According to r2SCAN, Li4Be2GeSi (#187) has a volume of the unit cell of 112.6 Å³, a number of formula units Z of 1 and a volume per atom of 14.07 Å³.
At the GFN1-xTB (tight binding) level, β-tin germanium (#141) shows a cell volume V of 76.85 Å³ and a number of atoms in the cell of 4.